- Cs₃SI in #62: DFT-r2SCAN shear modulus 3 GPa, elastic modulus (E) 7 GPa